Computed values

orthorhombic ordered PtGe0.5Si0.5 (Pmma) | GGA-PBE | unit-cell volume (8 atoms): 125.1 Å³
monoclinic Na3In2CrO6 (C2/m) | r2SCAN+U | unit cell volume: 280.1 Å³ | number of atoms in the cell: 24
cubic Y4CaCdSe8 (F-43m) | PET-MAD-S 1.6 (machine-learned potential) | volume of the conventional unit cell: 1671 Å³ | number of atoms in the cell: 56
trigonal Ba2SbI (P3m1) | GGA-PBE | volume of the unit cell: 213.4 Å³ | number of formula units Z: 1